{"compound": "beta-Be3N2", "method": "r²SCAN+rVV10", "magnetic moment [μB/formula unit]": 0.00}
{"compound": "I3Mo", "space_group": "C2/m", "method": "BEEF-vdW", "magnetic moment [μB/formula unit]": 0.00}
{"compound": "C2FeTa2", "space_group": "P4/mbm", "method": "DFT (PBE)", "remark": "another spin order may be lower", "magnetic moment [μB/formula unit]": 1.77}
{"compound": "Au2V", "space_group": "Immm", "method": "DFT (PBEsol)", "remark": "not the ground state", "net moment [μB/formula unit]": 1.64}
{"compound": "AgPd", "space_group": "P4/nmm", "method": "DFT (r2SCAN)", "total magnetic moment [μB per formula unit]": 0.00}
{"compound": "AuFeOSe", "space_group": "Cmme", "method": "DFT (r2SCAN)", "net magnetic moment [μB/formula unit]": 0.00}
{"compound": "As2BaMn2", "space_group": "I4/mmm", "method": "B3LYP", "remark": "in its own antiferromagnetic order", "net moment [μB/formula unit]": 0.00}
{"compound": "PSSb2Sr6", "space_group": "P2_1/c", "method": "r²SCAN+rVV10", "total spin moment [μB/formula unit]": 0.99}
{"compound": "Cd2O5Se", "space_group": "C2/c", "method": "DFT (r2SCAN)", "net magnetic moment [μB per formula unit]": 0.00}
{"compound": "Ir2LiNaO12Sr6", "space_group": "R32", "method": "PW91", "remark": "another spin order may be lower", "magnetic moment [μB/formula unit]": 3.98}
{"compound": "perovskite LuGaO3", "space_group": "Pnma", "method": "r²SCANh", "magnetic moment per formula unit [μB]": 0.00}
{"compound": "Ba5N6Ti2", "space_group": "P-1", "method": "hybrid DFT (HSE06)", "magnetic moment [μB per formula unit]": 0.00}
{"compound": "LaPtPb", "space_group": "P-62m", "method": "r²SCAN+rVV10", "total spin moment [μB/formula unit]": 0.00}
{"compound": "I2Pb", "space_group": "P4/mmm", "method": "DFT (PBE)", "magnetic moment [μB/formula unit]": 0.00}
{"compound": "Cl6CrLi3", "space_group": "R-3", "method": "r²SCAN+U", "magnetic moment [μB per formula unit]": 3.0}
{"compound": "FeMnO6Sb", "space_group": "P4_2nm", "method": "DFT (r2SCAN)", "remark": "other calculations of this phase find no net moment", "magnetic moment per formula unit [μB]": 8.00}
{"compound": "AgCrP2S6", "space_group": "P2/c", "method": "r²SCAN+rVV10", "remark": "not the ground state", "net moment per formula unit [μB]": 3.0}
{"compound": "zinc-blende LuN", "method": "hybrid DFT (HSE06)", "total spin moment per formula unit [μB]": 0.00}
{"compound": "Cl2MgO8", "space_group": "P2_1/c", "method": "r²SCAN+rVV10", "magnetic moment per formula unit [μB]": 0.00}
{"compound": "Co9Hf2Y", "space_group": "R-3m", "method": "DFT (r2SCAN)", "total spin moment [μB per formula unit]": 11.59}
{"compound": "WO3", "space_group": "P21/c", "method": "DFT (r2SCAN)", "net magnetic moment [μB/formula unit]": 0.00}
{"compound": "S4VW", "space_group": "P-6m2", "method": "DFT-LDA", "total magnetic moment [μB per formula unit]": 0.00}
{"compound": "In2Ni2O5", "space_group": "P1", "method": "r²SCAN+U", "magnetic moment [μB/formula unit]": 0.00}
{"compound": "B2 CoFe", "space_group": "Pm-3m", "method": "PBE+rVV10L", "net moment [μB/formula unit]": 4.53}
{"compound": "Cr2Se3", "space_group": "R-3", "method": "AM05", "net moment per formula unit [μB]": 0.01}
{"compound": "K2Li2O4Rh", "space_group": "C2/m", "method": "hybrid DFT (HSE06)", "remark": "another spin order may be lower", "net magnetic moment [μB per formula unit]": 1.00}
{"compound": "LiBaAs", "space_group": "P-6m2", "method": "HSEsol", "magnetic moment [μB per formula unit]": 0.00}
{"compound": "Ir7Ta", "space_group": "P-6m2", "method": "DFT (r2SCAN)", "total magnetic moment [μB per formula unit]": 0.00}
{"compound": "Ni2O4Sr", "space_group": "Pnma", "method": "PBE+U", "remark": "another spin order may be lower", "net magnetic moment [μB per formula unit]": 2.00}
{"compound": "N2O7Ti", "space_group": "P2_1/m", "method": "r²SCAN+rVV10", "total magnetic moment [μB/formula unit]": 0.00}
{"compound": "HfVCr", "space_group": "Imma", "method": "DFT (r2SCAN)", "total spin moment [μB/formula unit]": 0.00}
{"compound": "Ir3Ni3Cd2", "space_group": "Pmmm", "method": "DFT (PBEsol)", "total magnetic moment [μB per formula unit]": 0.22}